Computed values

Task: estimate the HSE result for TlCaUBr6 in P-31c.
Answer: computed band gap 3.0 eV

Task: estimate the HSE result for silver dichromate in P$\bar{1}$.
Answer: computed band gap 2.5 eV

Q: What does HSE give for Th$_2$Ru$_6$C$_5$ in P4/mbm?
A: The computed band gap is 0.0 eV.

Q: What does HSE give for Ra$_2$NiF$_6$ in I4/mmm?
A: The computed band gap is 6.1 eV.

Q: What does LAK give for BaScMg$_2$In$_2$ in P$\bar{3}$m1?
A: The computed band gap is 0.0 eV.

Task: estimate the HSE result for YAg3Co4O12 in Im-3.
Answer: computed band gap 2.6 eV

Task: estimate the HSE result for HNO$_3$ in P2$_1$/c.
Answer: computed band gap 6.0 eV

Q: What does CAM-B3LYP give for CaSiPAs in I2$_1$2$_1$2$_1$?
A: The computed band gap is 4.4 eV.